Hf₄TaW₃Si₄ (hafnium tantalum tungsten silicide) (space group I4̄2m, no. 121), -2.25% biaxial strain in the (001) plane by optB88-vdW (remark: doubtful) -> density of states within about 0.4 eV of the Fermi level 0.433 states/eV per atom
RuSb (ruthenium antimonide) (space group Pnma, no. 62), (010) slab, 7.6 Å film by PBEsol -> density of states within about 0.4 eV of the Fermi level 1.074 states/eV per atom
YTi₂Pd₉ intermetallic (space group P4/mmm, no. 123), neutral Ti on the Pd site (site 2 of 4), 24-atom cell by v2-sregTM -> density of states within about 0.4 eV of the Fermi level 0.534 states/eV per atom
cubic ScB₁₂, at 1.5 GPa by BEEF-vdW -> density of states within about 0.4 eV of the Fermi level 0.081 states/eV per atom
ZrSnPt₃Se₁₀ (zirconium tin platinum selenide) (space group P3m1, no. 156) by GFN1-xTB (tight binding) (remark: doubtful: it relaxed to a cell whose proportions differ from the given one's by over 8%) -> density of states within about 0.4 eV of the Fermi level 0.541 states/eV per atom
CaLa₃Rh₂Si₂ (calcium lanthanum rhodium silicide) (space group P1, no. 1) by r2SCAN -> density of states within about 0.4 eV of the Fermi level 0.652 states/eV per atom
FeCo2 (space group R3m), Al substituting for Co (16-fold site), 1 in 16 by vdW-DF-cx -> density of states within about 0.4 eV of the Fermi level 1.146 states/eV per atom, spin polarisation near the Fermi level -43.25 %, net spin moment of the cell 40.52 μB, largest spin moment on one atom 2.690 μB
Sr₂ScZrO₆ (strontium scandium zirconium oxide) (space group C2/m, no. 12) by LDA -> density of states within about 0.4 eV of the Fermi level 0.858 states/eV per atom
ScHfN₂ (scandium hafnium nitride) (space group P6₃/mmc, no. 194) by vdW-DF -> density of states within about 0.4 eV of the Fermi level 0.278 states/eV per atom
Pt₄S₃Se₃Te₂ (space group P1, no. 1), Bi replacing Te (site 1 of 2), 1 in 4 by HSE06+D3(BJ) -> density of states within about 0.4 eV of the Fermi level 0.210 states/eV per atom
Rh2O3(II)-type Fe₂O₃ (space group Pbcn, no. 60) by BEEF-vdW -> density of states within about 0.4 eV of the Fermi level 1.260 states/eV per atom, spin polarisation near the Fermi level -22.34 %, largest spin moment on one atom 3.463 μB; vs lab value: Fe2O3 (α, corundum, R-3c): ordered moment = 5 μB (for Fe)
Pd₄S (palladium sulfide) (space group P4̄2₁c, no. 114) by r2SCAN -> density of states within about 0.4 eV of the Fermi level 0.581 states/eV per atom
Zr₂Ta₂WC₅ (zirconium tantalum tungsten carbide) (space group C2/m, no. 12), neutral Zr vacancy defect, 30-atom cell by r2SCAN -> density of states within about 0.4 eV of the Fermi level 0.252 states/eV per atom
Hf₄NiSi (hafnium nickel silicide) (space group P4/mcc, no. 124), neutral Hf on the Ni site, 24-atom cell by r²SCAN+rVV10 -> density of states within about 0.4 eV of the Fermi level 0.863 states/eV per atom
2H-NbSe₂ (space group P6₃/mmc, no. 194), Br replacing Se, 1 in 16 by r²SCAN+D3(BJ) (remark: doubtful: the cells may differ in a second way, such as a distortion that only some of them made, so their differences needn't come from the stated change) -> density of states within about 0.4 eV of the Fermi level 0.565 states/eV per atom
Nb₅SnGe₂ (niobium tin germanide) (space group Fmmm, no. 69), neutral Sn self-interstitial, 32-atom cell by HSE06 -> density of states within about 0.4 eV of the Fermi level 0.396 states/eV per atom